Calculated properties

Within DFT (r2SCAN), monoclinic Ba<sub>4</sub>Pd<sub>2</sub>Ag<sub>5</sub> (P2/m) is found to have a width of hyperbolic range of 0.00 eV and a mean interband ε2 from 800 to 2500 nm of 21.